First-principles data

- orthorhombic Ba4YSbS8 (Cmmm): DFT-r2SCAN (remark: doubtful) average electron effective mass 0.43 m₀
- tetragonal Ba2CeMoO6 (I4/m): r2SCAN+U avg. Bader charge (Ba) 1.58 e, avg. Bader charge (Ce) 2.31 e, avg. Bader charge (Mo) 2.37 e, avg. Bader charge (O) -1.31 e
- a-Sn0.53Zn0.22Si0.15In0.1O1.73: r2SCAN+rVV10 (remark: a learned potential made the glass; this method failed its lab check; its conductivities tend to be low) thermal conductivity (Allen-Feldman, 300 K) 0.739 W/m·K, thermal diffusivity (300 K) 0.304 mm²/s
- Al2TeO6 (P42/mnm): a learned potential, harmonic, on a structure that the potential relaxed and DFT didn't wavenumber of the lowest-lying q = 0 optical phonon computed with an ML potential (negative for an unstable mode) 157 cm⁻¹, maximum phonon frequency at Γ from a machine-learned interatomic potential (no NAC) 863 cm⁻¹, lowest phonon frequency at cell-doubling wavevectors from a machine-learning potential (negative if imaginary) 100 cm⁻¹, largest imaginary phonon frequency from a machine-learning potential (given as negative, 0 if none) 0 cm⁻¹, MLIP maximum phonon frequency 927 cm⁻¹, average vibrational frequency calculated with a machine-learned force field 491 cm⁻¹
- triclinic C18H8B2N4O4 (P-1), under an applied pressure of 1 GPa: CHGNet 0.3.0+D3(BJ) (machine-learned potential) lowest Γ-point phonon frequency excluding acoustic modes (imaginary reported as negative) -37.06 cm⁻¹
- monoclinic Sc8MnZn2 (C2/m): DFT-r2SCAN average QTAIM atomic volume of Sc 15.4 Å³, average QTAIM atomic volume of Mn 41.9 Å³, average QTAIM atomic volume of Zn 35.2 Å³
- double-layer Ta2Te3: r2SCAN+rVV10 (remark: this method failed a lab check: work of separation) work of adhesion (W_ad) 0.349 J/m2
- P-43m Cu3TaSe4(110) on F-43m InP(110): r2SCAN+rVV10 with HSE06 band edges hole barrier from Cu3TaSe4 into InP 0.186 eV, electron barrier from InP into Cu3TaSe4 1.20 eV
- amorphous aluminum lanthanum boron oxynitride (Al0.58La0.36B0.06O0.766N0.49): r2SCAN+rVV10 (remark: a learned potential made the glass) mass density ρ_m 4.565 g/cm3, elastic modulus 106.918 GPa, average cation coordination number 4.873, bond length (mean) 2.155 Å, energy of formation -2.560 eV atom⁻¹
- tetragonal CaMg2Ag2 (I4/mmm), biaxial ε_∥ = +1%, (100) plane: DFT-PBEsol density of states within about 0.2 eV of the Fermi energy 0.496 states/eV per atom
- tetragonal CaZr2Zn3 (P4/mmm): DFT-r2SCAN (remark: metallic, and in good metals electrons carry most of the heat) K/μ 1.88, longitudinal speed of sound 4.80 km s⁻¹, transverse wave speed c_T 2.68 km s⁻¹, mean sound velocity v_m 2.98 km s⁻¹, Debye characteristic temperature 327 K, glass limit of κ_lat 0.77 W/m·K
- rhombohedral tin diselenide (SnSe2) (R-3m), electrons in the conduction band: HSE06+SOC Seebeck coefficient at 600 K and a carrier concentration of 1e+18 cm⁻³ -548 μV K⁻¹, Seebeck coefficient at 600 K and a carrier concentration of 1e+19 cm⁻³ -351 μV K⁻¹, Seebeck coefficient at 600 K and a carrier concentration of 1e+20 cm⁻³ -167 μV K⁻¹, Seebeck coefficient at 600 K and a carrier concentration of 1e+21 cm⁻³ -48 μV K⁻¹
- orthorhombic osmium diboride: r2SCAN+SOC (remark: The undoped crystal's own electrons and holes change the coefficient by 10 μV/K or more up to 10²¹ per cm³ at 300 K, up to 10²¹ at 600 K and up to 10²¹ at 900 K, and the second set's often at heavier doping and lower temperature too. Those values, of which some even have their sign reversed, hang on the overlap, and on giving electrons and holes the same relaxation time. r2SCAN can close a real gap. HSE06 gives these bands no gap) n_i at 300 K 4.6e+21 per cm³, n_i at 600 K 4.6e+21 per cm³, n_i at 900 K 4.7e+21 per cm³
- monoclinic SnReSe4 (P2/m): optB88-vdW density of states within about 0.2 eV of the Fermi energy 0.587 states/eV per atom, spin polarization near E_F 28.43 %, maximum site-projected spin moment 0.878 Bohr magnetons
- LaNi6Cu6 (C2/m), Au substituting for Ni (12-fold site), 1 in 12: DFT-r2SCAN energy of substitution -0.32 eV
- trigonal CoIr2 (P-3m1): DFT-r2SCAN bulk modulus B 313 GPa
- Al2PAs (P3m1), +2.4% biaxial strain in the (0001) plane, other dimensions held: GFN1-xTB (tight binding) elastic strain energy 12.11 meV atom⁻¹, mean in-plane normal stress in the tension-positive convention 3.514 GPa
- half-Heusler TiIrSb: DFT-r2SCAN (remark: signs depend on the cell's orientation) r41^el 0.26 pm/V
- rhombohedral Al2O3(0001) covered by Fe(111): r2SCAN+rVV10 shortest distance across the interface 2.14 Å, dipole-induced potential shift at the interface 1.02 eV
- Ga7AlN8 (Cm): DFT-r2SCAN min. Al–1NN distance 1.897 Å, longest center-to-vertex distance in the Al coordination polyhedron 1.907 Å
- orthorhombic Ti3GaO (Cmcm): DFT-r2SCAN modulus of rigidity 80.9 GPa, Young's modulus E 209 GPa, Poisson's ratio (μ) 0.29, mass per unit volume 5.67 g/cm3, bulk modulus 166 GPa, universal anisotropy index (5G_V/G_R + K_V/K_R − 6) 1.2
- trigonal KLi2LaSb2 (P-3m1): r2SCAN+rVV10 computed E_gap 0.98 eV
- orthorhombic La5BiSe4 (Immm): r2SCAN+rVV10 bulk modulus B 70 GPa
- triclinic In2WO7 (P-1): r2SCAN+rVV10 net magnetization 0.00 Bohr magnetons per atom
- rhombohedral LaRuGe2 (R-3m), lattice fixed to that of LaNiGe2: PET-OMat-S (machine-learned potential) lowest Γ-point phonon frequency excluding acoustic modes (imaginary reported as negative) 120.2 cm⁻¹
- monoclinic Rb2Cu2HgCl6 (C2/m): r2SCAN+rVV10 m*_h,b 0.98 m₀, hole mass m_h at 17 degrees from [10−1] 2.9 m₀, hole mass m_h at 17 degrees from [101] 12 m₀
- rhombohedral BaHf(BO3)2 (R-3c): DFT-r2SCAN powder SHG coefficient 0.00 pm/V, max. d_SHG (all polarizations parallel) 0.00 pm/V
- tetragonal HfMoN (P4/nmm): DFT-r2SCAN ρ_ph(300 K) along the best-conducting direction (r2SCAN) 14.37 μΩ·cm, resistivity anisotropy ρ_max/ρ_min (r2SCAN) 1.32, ρ_ph(77 K) from Ziman's formula with r2SCAN 1.72 μΩ·cm, temperature coefficient of resistivity (TCR) due to electron-phonon scattering at 300 K, calculated with r2SCAN 0.412 % per K, Drude relaxation time at 300 K (r2SCAN) 12.5 fs, intraband plasma energy at the r2SCAN level 5.00 eV
- tetragonal LiMgIn3As4 (P-4m2): r2SCAN+rVV10 mass per unit volume 4.93 g/cm3, energy above the convex hull of competing phases 47 meV atom⁻¹, atomization energy per atom 3.11 eV atom⁻¹
- MnCl2·4H2O (P21/c): r2SCAN+U+rVV10 largest sphere-integrated spin magnetisation 4.27 Bohr magnetons, energy difference E_non-AM − E_AM between the most stable non-altermagnetic and altermagnetic orders -0.3 meV per magnetic atom
- tetragonal Nb5H4 (I4/m): DFT-r2SCAN cell volume per atom 11.3 Å3/atom
- monoclinic Y6Sb3As2Te (C2/m): r2SCAN+rVV10 avg. Bader charge (Y) 1.76 e, avg. Bader charge (Sb) -1.76 e, avg. Bader charge (As) -1.91 e, avg. Bader charge (Te) -1.43 e